compound & space group & theory & gap slope with pressure [meV/GPa] & calculated gap slope with log volume [eV] & calculated least direct gap slope with log volume [eV] & hydrostatic bulk modulus [GPa] \\
\hline
BaYSe$_{2}$F & P4/mmm & r²SCAN+rVV10 & -20.6 & 1.27 & 0.54 & 61.6 \\